Calculated properties

[revTPSS] rock-salt InAs (space group Fm-3m): unit cell volume = 181.6 Å³, number of atoms in the cell = 8
[r2SCAN] AgYSSe (space group R3m, #160): unit-cell volume (hexagonal axes) = 272.8 Å³, number of formula units Z = 3
[PBEsol] Cu6SnGa (space group Pmm2): cell volume V (Z = 1) = 103.6 Å³
[r²SCAN+rVV10] Tl2BaSnTe4 (space group Ama2): unit-cell volume (Z = 4) = 1132 Å³
[HSE06] ThZnP2 (space group P3m1, #156): volume of the conventional unit cell (4 atoms) = 96.00 Å³, volume per atom = 24.00 Å³
[PBEsol] Mn2InSn (space group P4/mmm, #123) (remark: not the ground state): cell volume V (4 atoms) = 66.91 Å³, volume per atom = 16.73 Å³
[PBEsol] ordered Sn0.125Si0.875 (space group P-43m, #215): cell volume V = 172.7 Å³, number of atoms in the cell = 8, volume per atom = 21.59 Å³
[PBEsol] CoAg (space group P3m1, #156): unit cell volume (4 atoms) = 54.73 Å³, volume per atom = 13.68 Å³
[HSE06] cubic calcium fluoride: cell volume (Z = 4) = 163.6 Å³
[RPBE] hexagonal close-packed tantalum: cell volume (2 atoms) = 38.26 Å³
[HSEsol] Cs2NaAgBr6 (space group I4/mmm, #139): unit cell volume (Z = 2) = 675.2 Å³
[LDA] ordered Ba0.5Sr0.5O4 (space group C2, #5): unit cell volume = 244.1 Å³, number of atoms in the cell = 20
[PBE] Cd6SSe5 (space group P3m1): volume of the unit cell = 350.4 Å³, number of atoms in the cell = 12, volume per atom = 29.20 Å³
[MACE-MPA-0 (machine-learned potential)] ZrNiCuSi2 (space group I-4m2, #119): volume of the unit cell = 140.0 Å³, number of formula units Z = 2
[BEEF-vdW] Mg4PdZn2 (space group R-3m, #166): unit cell volume (hexagonal axes, 21 atoms) = 407.3 Å³
[mBEEF] BaMgPH (space group P3m1, #156): cell volume (4 atoms) = 86.47 Å³
[MACE-MPA-0 (machine-learned potential)] CoAuCuIn (space group F-43m, #216): conventional cell volume = 246.0 Å³, number of formula units Z = 4
[r2SCAN] Cs3YF6 (space group R-3c, #167): unit cell volume (hexagonal axes, 60 atoms) = 1438 Å³
[PBE] Mg2PdAg (space group P4/mmm, #123): volume of the conventional unit cell = 69.45 Å³, number of formula units Z = 1
[r²SCAN+U+rVV10] NaTlCo2Cl8 (space group P-1): conventional cell volume = 307.7 Å³, number of formula units Z = 1
[PBEsol] CaPb2Br5Cl (space group Cm): unit cell volume (18 atoms) = 581.2 Å³
[r2SCAN] SrLaZnTl (space group P4/nmm): volume of the unit cell (8 atoms) = 244.2 Å³
[r2SCAN] SrLiSb (space group P-6m2, #187): cell volume (3 atoms) = 86.56 Å³, volume per atom = 28.85 Å³
[r2SCAN] Cd3S2Te (space group Imm2, #44): cell volume V = 340.0 Å³, number of formula units Z = 2, volume per atom = 28.33 Å³
[PBE] MgCdSe2 (space group P3m1): unit cell volume (4 atoms) = 113.4 Å³
[r2SCAN] HfZr4C4 (space group I4/m, #87): unit cell volume (Z = 2) = 260.3 Å³
[r²SCAN+U] Ba4YMn3O12 (space group R-3m, #166): cell volume V (hexagonal axes, 60 atoms) = 833.4 Å³
[r²SCAN+D3(BJ)] BaSrZnCd3Al2Si2 (space group P1): unit-cell volume = 226.3 Å³, number of formula units Z = 1
[r2SCAN] NaTl2Sr(BO3)3 (space group R3, #146): cell volume V (hexagonal axes) = 576.0 Å³, number of formula units Z = 3
[LDA] InGa5NPSb4 (space group Pmm2, #25): volume of the conventional unit cell = 285.1 Å³, number of atoms in the cell = 12
[r²SCAN+U] LaGdFe2O6 (space group Pmn2_1, #31): cell volume V = 238.2 Å³, number of formula units Z = 2
[r2SCAN] Heusler Ru2TiSn (space group Fm-3m): cell volume (Z = 4) = 244.5 Å³